At the DFT-r2SCAN level, Ca3Au4Al4 (space group Immm, no. 71) shows a reflectance (λ = 450 nm) of 46 %, a reflectance (λ = 550 nm) of 52 %, a reflectance (λ = 633 nm) of 58 % and a reflectance (λ = 650 nm) of 59 %.
According to DFT-HSE06, CrPu(BO3)2 (space group R-3, no. 148) has a maximum magnitude of the atomic-sphere moment μ(Pu) of 4.49 μ_B and a maximum magnitude of the atomic-sphere moment μ(Cr) of 2.50 μ_B.
At the r2SCAN+U level, MgMn(SeO4)2 (space group I-4m2, no. 119) shows an energy above the convex hull of 98 meV/atom and a crystallographic density Dx of 4.27 g/cm³.
At the r2SCAN+rVV10 level, Sc5Ge3 (space group P63/mcm) shows an enthalpy of formation of -0.94 eV/atom.
According to r2SCAN+rVV10, In2Ti2O7 (space group C2/m, no. 12) has a shear modulus μ of 45 GPa and an E of 122 GPa.
At the MACE-MPA-0 (machine-learned potential) level, Mn3WB8 (space group Fmmm, no. 69) (remark: doubtful: the cell and its end members may not have kept one structure) shows an enthalpy of mixing ΔH_mix from the P6/mmm end members MnB2 and WB2 of -1.012 meV/atom.
According to r2SCAN+rVV10, P-43m Cu3VS4(100) grown on I-4 Cu2ZnSnS4(001) has a shortest nearest-neighbor distance across the interface of 2.26 angstrom.
According to r2SCAN+rVV10 with HSE06 band edges, P-43m Cu3NbS4(100) on top of P42/nmc Zn3P2(001) has a valence band step from the substrate to the film of -1.65 eV and a conduction band step from the substrate to the film of -0.24 eV.